Calculated properties

Crystal & Space group & System & Method & Remark & Lattice thermal conductivity within one 100 nm grain (a) [W/(m K)] & Lattice thermal conductivity within one 100 nm grain (b) [W/(m K)] & Lattice thermal conductivity within one 100 nm grain (c) [W/(m K)] \\
\hline
YSc$_{5}$N$_{6}$ & C2/m, No. 12 & at 600 kelvin & r²SCAN & - & 5.2 & 4.9 & 5.2 \\
YBi$_{2}$InO$_{6}$ & P2$_{1}$/c, No. 14 & at 300 kelvin & r²SCAN & - & 2.6 & 2.5 & 2.7 \\
Sr$_{2}$Sn$_{3}$O$_{8}$ & C2/m, No. 12 & at 300 kelvin & r²SCAN & - & 4.0 & 5.6 & 6.2 \\
Ba$_{3}$Cu$_{2}$Zn$_{2}$As$_{4}$ & P$\bar{3}$m1, No. 164 & at 300 kelvin & r2SCAN+rVV10 & - & 2.7 & 2.7 & 1.4 \\
scheelite-type samarium vanadate & - & at 600 kelvin & r²SCAN & - & 3.1 & 3.1 & 2.5 \\
In$_{2}$SnO$_{5}$ & Pnma, No. 62 & at 300 kelvin & r²SCAN & - & 2.0 & 1.8 & 1.5 \\
ordered BeSe$_{0.5}$S$_{0.5}$ & I$\bar{4}$2d, No. 122 & at 300 kelvin & r²SCAN & - & 17 & 17 & 18 \\
In$_{4}$GeS$_{3}$ & I4/mmm, No. 139 & at 300 kelvin & r²SCAN & metallic, and in good metals electrons carry most of the heat; the lattice part leaves out scattering by electrons, so may be too high & 1.5 & 1.5 & 1.1 \\
Nd$_{4}$Si$_{3}$S$_{12}$ & R3c, No. 161 & at 300 kelvin & r²SCAN & - & 0.37 & 0.37 & 0.76 \\
ZnGaAlTeSe3 & P1 & at 300 K & r2SCAN+rVV10 & - & 3.6 & 3.6 & 4.4 \\
magnesium metaborate & C2/c, No. 15 & at 600 kelvin & r²SCAN & - & 6.1 & 8.5 & 12 \\
LaZnSbO & P4/nmm, No. 129 & at 300 kelvin & r²SCAN & - & 3.6 & 3.6 & 0.93 \\